DFT results

When Si$_3$AsN$_3$ in P6$_3$mc is calculated with HSE06, the unit cell volume (Z = 2) is 186.6 Å³.
We ran HSE12s on Au8Sn in I4/mmm and found that its unit cell volume (Z = 2) is 326.9 Å³.
When Zr2InMg in P4/mmm is calculated with r2SCAN+SOC, the unit-cell volume (4 atoms) is 88.88 Å³.
When NiAsP in Pmn2$_1$ is calculated with r2SCAN, the cell volume V (Z = 2) is 89.88 Å³ and the volume per atom is 14.98 Å³.